First-principles data

Task: estimate the r2SCAN+rVV10 result for CsCeSeF<sub>2</sub> (Cmcm, orthorhombic).
Answer: total spin moment 1.0 μB/formula unit

Q: What does DFT-r2SCAN give for BaTi3Ga5 (P4/mmm) (remark: the magnetic order is undecided)?
A: The magnetic moment is 1.56 μB per formula unit.